Computed values

When orthorhombic CeNdS3 [Pnma] is calculated with r2SCAN, the M_tot (excl. Nd 4f) is 1 μB per formula unit and the magnetization excluding the Nd 4f moments is 0.097 T.